{"formula": "Sr2Pt3In4", "sg": "P-62m", "xc": "r²SCAN", "remark": "metallic, and in good metals electrons carry most of the heat", "ratio of bulk to shear moduli (K/G)": 3.24, "speed of sound (longitudinal) [km s⁻¹]": 3.43, "v_t [km s⁻¹]": 1.60, "Debye velocity [km s⁻¹]": 1.80, "Debye temperature [K]": 187, "κ_ph,min [W/m·K]": 0.45}
{"formula": "CaCu3Al2", "sg": "Cmmm", "xc": "r²SCAN", "remark": "metallic, and in good metals electrons carry most of the heat", "ratio of bulk to shear moduli (K/G)": 1.70, "speed of sound (longitudinal) [km s⁻¹]": 5.85, "v_t [km s⁻¹]": 3.35, "Debye velocity [km s⁻¹]": 3.73, "Debye temperature [K]": 440, "κ_ph,min [W/m·K]": 1.1}